Computed values

Ga₆AlSb₃As₄ [Imm2] by PET-MAD-S 1.6 (machine-learned potential) -> unit-cell volume (28 atoms) 709.3 Å³
ScCo₃C [Pm-3m] by DFT (LDA) -> unit-cell volume (Z = 1) 51.58 Å³, volume per atom 10.32 Å³
Mg₈Be₇SnTe₁₆ [I-4] by HSEsol -> unit-cell volume 1804 Å³, number of formula units Z 2, volume per atom 28.19 Å³
CdO [P3m1] by r2SCAN+D3(BJ)-ATM -> unit-cell volume 194.1 Å³, number of formula units Z 6
RbBr2F [Pmc21] by DFT-r2SCAN -> unit-cell volume 245.5 Å³, number of atoms in the cell 8
ZnYGaSe2STe [P1] by DFT-PBEsol -> unit-cell volume (Z = 1) 181.9 Å³, volume per atom 25.98 Å³
B1 CsBr by AM05 -> unit-cell volume 394.7 Å³, number of atoms in the cell 8
ThCl₂F₂ [I4₁/amd] by DFT-r2SCAN -> unit-cell volume (20 atoms) 439.4 Å³, volume per atom 21.97 Å³
pyrite-type PtAs₂ by WC -> unit-cell volume (Z = 4) 218.4 Å³
InTe [R3m] by r2SCAN+D3(BJ) -> unit-cell volume (hexagonal axes) 431.5 Å³, number of formula units Z 6
BaPdBi₂ [Cmcm] by DFT-HSE06 -> unit-cell volume 492.7 Å³, number of atoms in the cell 16
Ge₃P₄ [Fd-3m] by DFT-PBEsol -> unit-cell volume (Z = 8) 1074 Å³
Ni₇B₃ [P6₃mc] by r2SCAN+rVV10 -> unit-cell volume (20 atoms) 177.2 Å³
HfTiSe4 [P-3m1] by r2SCAN+D3(BJ) -> unit-cell volume 141.0 Å³, number of formula units Z 1
SnP [R3m] by r2SCAN+rVV10 -> unit-cell volume (hexagonal axes, 12 atoms) 319.8 Å³
CuInSi [I4mm] by rev-vdW-DF2 -> unit-cell volume (6 atoms) 104.3 Å³, volume per atom 17.38 Å³
ScZrN [P3m1] by DFT-r2SCAN -> unit-cell volume (3 atoms) 48.75 Å³, volume per atom 16.25 Å³
Ir₃Pd₂ [I4/mmm] by DFT-PBEsol -> unit-cell volume (Z = 2) 142.4 Å³
tetragonal PbTiO₃ by r2SCAN+rVV10 -> unit-cell volume 62.65 Å³, number of formula units Z 1, volume per atom 12.53 Å³
LaScAl₂O₆ [P4/nbm] by DFT-PBEsol -> unit-cell volume (Z = 2) 202.6 Å³
ZnS [P3m1] by DFT-r2SCAN -> unit-cell volume (Z = 8) 313.2 Å³, volume per atom 19.58 Å³
HfW₃Se₈ [P1] by GFN1-xTB (tight binding) -> unit-cell volume (Z = 1) 243.4 Å³
HfSn₃Zr₄C₂ [Fmmm] by DFT-r2SCAN -> unit-cell volume 796.4 Å³, number of atoms in the cell 40
YBe₂AlB₁₂ [C2/c] by DFT-r2SCAN -> unit-cell volume (Z = 4) 534.4 Å³
Ta₂O₅ [Pmmn] by CHGNet 0.3.0+D3(BJ) (machine-learned potential) -> unit-cell volume (Z = 2) 196.1 Å³, volume per atom 14.01 Å³
Hf₅Fe₄Ga [P4/mmm] by DFT (LDA) -> unit-cell volume 149.8 Å³, number of formula units Z 1, volume per atom 14.98 Å³
BaGa₂In₂O₇ [R32] by DFT-PBEsol -> unit-cell volume (hexagonal axes, 36 atoms) 714.5 Å³, volume per atom 19.85 Å³
Fe₂NiCuN [P4/mmm] by DFT-r2SCAN -> unit-cell volume (Z = 1) 53.55 Å³
Y4AgZn [P4/mmm] by WC -> unit-cell volume (Z = 1) 151.8 Å³
ordered Ge₀.₅Si₀.₅O₂ [C2] by DFT-PBE -> unit-cell volume 383.4 Å³, number of atoms in the cell 24, volume per atom 15.97 Å³
VCrIr3Mn3 [P-6m2] by DFT-PBEsol -> unit-cell volume 98.12 Å³, number of atoms in the cell 8
In₃PAs₂ [P3m1] by MACE-MPA-0 (machine-learned potential) -> unit-cell volume (Z = 1) 171.8 Å³